YMg$_2$As$_2$ [P$\bar{3}$m1]; DFT (r2SCAN); electron occupation of the 4d subshell per yttrium atom: 2.2; electron occupation of the 4s subshell per arsenic atom: 1.7; band center ε_4s − E$_F$ of occupied As states: -12.23 eV; electron occupation of the 4p subshell per arsenic atom: 4.6; band center ε_4p − E$_F$ of occupied As states: -4.13 eV
HfZnGaAl [Pmmm]; DFT (r2SCAN); electron occupation of the 5d subshell per hafnium atom: 3.7; band center ε_5d − E$_F$ of occupied Hf states: -2.71 eV; electron occupation of the 3d subshell per zinc atom: 9.9; band center ε_3d − E$_F$ of occupied Zn states: -7.89 eV; electron occupation of the 4s subshell per gallium atom: 1.1; band center ε_4s − E$_F$ of occupied Ga states: -7.34 eV
Gd$_5$Sn$_4$ [Pnma]; DFT (r2SCAN); electron occupation of the 5p subshell per tin atom: 3.0; band center ε_5p − E$_F$ of occupied Sn states: -1.99 eV
La$_3$Ti$_4$O$_{12}$ [Amm2]; r²SCAN+U; electron occupation of the 2p subshell per oxygen atom: 4.9; band center ε_2p − E$_F$ of occupied O states: -5.29 eV
SrLa$_3$Zn$_4$ [P4/mmm]; DFT (r2SCAN); electron occupation of the 5d subshell per lanthanum atom: 2.8; band center ε_5d − E$_F$ of occupied La states: -1.59 eV; electron occupation of the 4f subshell per lanthanum atom: 0.2; band center ε_4f − E$_F$ of occupied La states: -0.88 eV; electron occupation of the 3d subshell per zinc atom: 10; band center ε_3d − E$_F$ of occupied Zn states: -7.21 eV
C$_{10}$H$_{10}$HgI$_2$N$_4$ [P$\bar{1}$]; r²SCAN+rVV10; electron occupation of the 5d subshell per mercury atom: 10; occupied Hg 5d band center relative to the valence band maximum: -5.74 eV; electron occupation of the 2p subshell per carbon atom: 2.7; occupied C 2p band center relative to the valence band maximum: -5.07 eV; electron occupation of the 2p subshell per nitrogen atom: 3.2; occupied N 2p band center relative to the valence band maximum: -5.09 eV
Ti$_{13}$In$_3$ [Amm2]; DFT (r2SCAN); electron occupation of the 3d subshell per titanium atom: 2.9; band center ε_3d − E$_F$ of occupied Ti states: -1.10 eV; electron occupation of the 5s subshell per indium atom: 1.2; band center ε_5s − E$_F$ of occupied In states: -6.10 eV; electron occupation of the 5p subshell per indium atom: 2.7; band center ε_5p − E$_F$ of occupied In states: -2.57 eV
NbNi12Al3 [P4/mmm]; DFT (r2SCAN); electron occupation of the 4d subshell per niobium atom: 4.4; band center ε_4d − E$_F$ of occupied Nb states: -3.60 eV; electron occupation of the 3d subshell per nickel atom: 8.9; band center ε_3d − E$_F$ of occupied Ni states: -2.07 eV; electron occupation of the 3p subshell per aluminum atom: 2.4; band center ε_3p − E$_F$ of occupied Al states: -4.30 eV
MgFe$_2$Al$_{10}$ [Cmcm]; DFT (r2SCAN); electron occupation of the 3d subshell per iron atom: 7.1; band center ε_3d − E$_F$ of occupied Fe states: -1.83 eV; electron occupation of the 3p subshell per aluminum atom: 2.3; band center ε_3p − E$_F$ of occupied Al states: -4.11 eV
Ti$_6$IrGa [Pm$\bar{3}$]; DFT (r2SCAN); electron occupation of the 3d subshell per titanium atom: 2.9; band center ε_3d − E$_F$ of occupied Ti states: -1.52 eV; electron occupation of the 5d subshell per iridium atom: 7.9; band center ε_5d − E$_F$ of occupied Ir states: -3.23 eV; electron occupation of the 4s subshell per gallium atom: 1.2; band center ε_4s − E$_F$ of occupied Ga states: -7.14 eV
YPt$_6$Ga [P4/mmm]; DFT (r2SCAN); electron occupation of the 4p subshell per gallium atom: 2.1; band center ε_4p − E$_F$ of occupied Ga states: -5.00 eV
ScAg$_8$In$_2$ [C2/m]; DFT (r2SCAN); electron occupation of the 5p subshell per indium atom: 2.6; band center ε_5p − E$_F$ of occupied In states: -3.50 eV
Mn$_2$TiGe [Fm$\bar{3}$m]; DFT (r2SCAN); electron occupation of the 4p subshell per germanium atom: 3.4; band center ε_4p − E$_F$ of occupied Ge states: -3.96 eV
Ba2Rh4InSb3 [P-4m2]; DFT (r2SCAN); electron occupation of the 5p subshell per indium atom: 2.0; electron occupation of the 5s subshell per antimony atom: 1.6; band center ε_5s − E$_F$ of occupied Sb states: -9.88 eV; electron occupation of the 5p subshell per antimony atom: 3.6; band center ε_5p − E$_F$ of occupied Sb states: -3.45 eV
C$_{12}$H$_{18}$CdN$_{10}$O$_{10}$P$_2$ [P$\bar{1}$]; r²SCAN+rVV10; electron occupation of the 4d subshell per cadmium atom: 10; occupied Cd 4d band center relative to the valence band maximum: -5.35 eV; electron occupation of the 2p subshell per carbon atom: 2.8; occupied C 2p band center relative to the valence band maximum: -4.87 eV; electron occupation of the 3p subshell per phosphorus atom: 1.1; occupied P 3p band center relative to the valence band maximum: -5.04 eV
CaY$_2$O$_4$ [Cmcm]; DFT (r2SCAN); electron occupation of the 4d subshell per yttrium atom: 1.2; occupied Y 4d band center relative to the valence band maximum: -1.99 eV; electron occupation of the 2p subshell per oxygen atom: 5.0; occupied O 2p band center relative to the valence band maximum: -1.40 eV
MgV$_2$(PO$_4$)$_2$(OH)$_2$ [P$\bar{1}$]; r²SCAN+U; electron occupation of the 2p subshell per oxygen atom: 5.1; occupied O 2p band center relative to the valence band maximum: -4.51 eV
Ba3Sc2(PO4)4 [P21/c]; DFT (r2SCAN); electron occupation of the 2p subshell per oxygen atom: 5.1; occupied O 2p band center relative to the valence band maximum: -2.39 eV
ScPt2Ga [I4/mmm]; DFT (r2SCAN); electron occupation of the 4p subshell per gallium atom: 2.4; band center ε_4p − E$_F$ of occupied Ga states: -4.11 eV
CaScMg$_2$Pd$_4$ [R$\bar{3}$m]; DFT (r2SCAN); electron occupation of the 3d subshell per scandium atom: 1.8; band center ε_3d − E$_F$ of occupied Sc states: -2.66 eV; electron occupation of the 4d subshell per palladium atom: 9.5; band center ε_4d − E$_F$ of occupied Pd states: -3.21 eV
La$_3$In$_5$ [Cmcm]; DFT (r2SCAN); electron occupation of the 5d subshell per lanthanum atom: 2.2; band center ε_5d − E$_F$ of occupied La states: -1.59 eV; electron occupation of the 4f subshell per lanthanum atom: 0.1; band center ε_4f − E$_F$ of occupied La states: -1.04 eV; electron occupation of the 5s subshell per indium atom: 1.1; band center ε_5s − E$_F$ of occupied In states: -5.14 eV
ScZrCr$_4$ [I$\bar{4}$m2]; DFT (r2SCAN); electron occupation of the 3d subshell per scandium atom: 1.8; band center ε_3d − E$_F$ of occupied Sc states: -1.40 eV; electron occupation of the 4d subshell per zirconium atom: 3.1; band center ε_4d − E$_F$ of occupied Zr states: -1.58 eV; electron occupation of the 3d subshell per chromium atom: 5.0; band center ε_3d − E$_F$ of occupied Cr states: -1.91 eV
LaInS2 [P63/mmc]; r²SCAN+rVV10; electron occupation of the 5d subshell per lanthanum atom: 1.8; electron occupation of the 4f subshell per lanthanum atom: 0.2; occupied La 4f band center relative to the valence band maximum: -1.96 eV; electron occupation of the 5s subshell per indium atom: 1.9; occupied In 5s band center relative to the valence band maximum: -2.93 eV; electron occupation of the 5p subshell per indium atom: 0.9
SrLaFeTiO$_6$ [F$\bar{4}$3m]; r²SCAN+U; electron occupation of the 5d subshell per lanthanum atom: 1.1; occupied La 5d band center relative to the valence band maximum: -2.97 eV; electron occupation of the 4f subshell per lanthanum atom: 0.2; occupied La 4f band center relative to the valence band maximum: -1.99 eV; electron occupation of the 3d subshell per iron atom: 5.6; occupied Fe 3d band center relative to the valence band maximum: -5.50 eV
Ba$_2$Pd$_5$Sb [I4mm]; DFT (r2SCAN); electron occupation of the 5p subshell per antimony atom: 3.7; band center ε_5p − E$_F$ of occupied Sb states: -3.00 eV
Y$_2$Rh$_2$In$_3$ [C2/m]; DFT (r2SCAN); electron occupation of the 4d subshell per yttrium atom: 1.9; band center ε_4d − E$_F$ of occupied Y states: -2.37 eV; electron occupation of the 4d subshell per rhodium atom: 8.4; band center ε_4d − E$_F$ of occupied Rh states: -2.41 eV; electron occupation of the 5s subshell per indium atom: 1.1; band center ε_5s − E$_F$ of occupied In states: -6.22 eV
FrTl3Br8 [P-3m1]; r²SCAN+rVV10; electron occupation of the 6s subshell per thallium atom: 1.4; occupied Tl 6s band center relative to the valence band maximum: -4.49 eV; electron occupation of the 6p subshell per thallium atom: 1.2; electron occupation of the 4p subshell per bromine atom: 5.4; occupied Br 4p band center relative to the valence band maximum: -0.93 eV
Yb2AmTaO6 [P21/c]; DFT (r2SCAN); electron occupation of the 5d subshell per ytterbium atom: 0.9; band center ε_5d − E$_F$ of occupied Yb states: -5.87 eV; electron occupation of the 4f subshell per ytterbium atom: 13.6; band center ε_4f − E$_F$ of occupied Yb states: -0.65 eV; electron occupation of the 6d subshell per americium atom: 1.0; band center ε_6d − E$_F$ of occupied Am states: -6.01 eV
Rb$_2$GeTe$_3$O$_{12}$ [R$\bar{3}$m]; DFT (r2SCAN); electron occupation of the 5s subshell per tellurium atom: 0.7; occupied Te 5s band center relative to the valence band maximum: -10.07 eV; electron occupation of the 5p subshell per tellurium atom: 1.3; occupied Te 5p band center relative to the valence band maximum: -5.92 eV; electron occupation of the 2p subshell per oxygen atom: 5.0; occupied O 2p band center relative to the valence band maximum: -2.53 eV
DyCu4Ag [F-43m]; DFT (r2SCAN); electron occupation of the 5d subshell per dysprosium atom: 2.6; band center ε_5d − E$_F$ of occupied Dy states: -2.72 eV; electron occupation of the 3d subshell per copper atom: 9.7; band center ε_3d − E$_F$ of occupied Cu states: -3.12 eV; electron occupation of the 4d subshell per silver atom: 9.8; band center ε_4d − E$_F$ of occupied Ag states: -5.12 eV
PbNpOsO$_6$ [P$\bar{3}$1c]; r²SCAN+U; electron occupation of the 6s subshell per lead atom: 1.9; occupied Pb 6s band center relative to the valence band maximum: -6.12 eV; electron occupation of the 6p subshell per lead atom: 0.8; occupied Pb 6p band center relative to the valence band maximum: -4.21 eV; electron occupation of the 6d subshell per neptunium atom: 1.5; occupied Np 6d band center relative to the valence band maximum: -4.67 eV
Sr$_2$Ni$_3$CuAs$_4$ [P$\bar{4}$m2]; DFT (r2SCAN); electron occupation of the 4p subshell per arsenic atom: 4.1; band center ε_4p − E$_F$ of occupied As states: -3.66 eV